DFT results

- NbV2Al (Fm-3m): r2SCAN average phonon frequency of the Nb atoms 190 1/cm, average phonon frequency of the V atoms 222 1/cm, average phonon frequency of the Al atoms 295 1/cm
- orthorhombic RhY2SbO7 (Imma, orthorhombic): r2SCAN average phonon frequency of the Y atoms 174 1/cm, average phonon frequency of the Rh atoms 251 1/cm, average phonon frequency of the Sb atoms 249 1/cm, average phonon frequency of the O atoms 458 1/cm
- monoclinic CuC4N2H4Cl2 (C2/m, monoclinic): r2SCAN+rVV10 average phonon frequency of the Cu atoms 175 1/cm, average phonon frequency of the C atoms 862 1/cm, average phonon frequency of the N atoms 749 1/cm, average phonon frequency of the H atoms 1680 1/cm, average phonon frequency of the Cl atoms 162 1/cm
- monoclinic NaVS2O8 (C2/m, monoclinic): r2SCAN+U average phonon frequency of the Na atoms 145 1/cm, average phonon frequency of the V atoms 296 1/cm, average phonon frequency of the S atoms 683 1/cm, average phonon frequency of the O atoms 515 1/cm
- tetragonal MgTe (magnesium telluride) (P42/mnm, tetragonal): r2SCAN+rVV10 average phonon frequency of the Mg atoms 224 1/cm, average phonon frequency of the Te atoms 91 1/cm
- Pd2In3 (P-3m1): r2SCAN average phonon frequency of the Pd atoms 116 1/cm, average phonon frequency of the In atoms 114 1/cm
- monoclinic Hf3O3N2 (Cm, monoclinic): r2SCAN average phonon frequency of the Hf atoms 165 1/cm, average phonon frequency of the O atoms 438 1/cm, average phonon frequency of the N atoms 563 1/cm
- monoclinic BiKGeS4 (P21/c, monoclinic): r2SCAN+rVV10 average phonon frequency of the K atoms 98 1/cm, average phonon frequency of the Bi atoms 71 1/cm, average phonon frequency of the Ge atoms 213 1/cm, average phonon frequency of the S atoms 221 1/cm